Calculated properties

r2SCAN run on CaPt6Al12 [#166] finished: reflectance (450 nm) = 55 %, reflectance (550 nm) = 55 %, reflectance (633 nm) = 54 %, reflectance (650 nm) = 54 %
r2SCAN run on Hf2Ti4TaNb2 [#2] finished: reflectance (450 nm) = 58 %, reflectance (550 nm) = 59 %, reflectance (633 nm) = 60 %, reflectance (650 nm) = 60 %
r2SCAN run on Ca3Ga8 [Immm] finished: reflectance (450 nm) = 56 %, reflectance (550 nm) = 57 %, reflectance (633 nm) = 57 %, reflectance (650 nm) = 57 %
r2SCAN run on CuCoPdS4 [Imma] finished: reflectance (450 nm) = 46 %, reflectance (550 nm) = 50 %, reflectance (633 nm) = 48 %, reflectance (650 nm) = 48 %
r2SCAN run on Sr2Cu4GaSn3 [#115] finished: reflectance (450 nm) = 37 %, reflectance (550 nm) = 57 %, reflectance (633 nm) = 65 %, reflectance (650 nm) = 66 %
r2SCAN run on SrCu4Ge2 [Cmmm] finished: reflectance (450 nm) = 44 %, reflectance (550 nm) = 53 %, reflectance (633 nm) = 59 %, reflectance (650 nm) = 59 %
r2SCAN run on Y6Cu2Au [#71] finished: reflectance (450 nm) = 55 %, reflectance (550 nm) = 55 %, reflectance (633 nm) = 60 %, reflectance (650 nm) = 61 %
r2SCAN run on Ti3Ru4Al [#47] finished: reflectance (450 nm) = 59 %, reflectance (550 nm) = 57 %, reflectance (633 nm) = 57 %, reflectance (650 nm) = 57 %